Computed values

- Ni4Pt4Cu (I4/mmm), -3% biaxial strain in the (110) plane: PBEsol+DMFT Sommerfeld coefficient 70.524 mJ/(mol K²)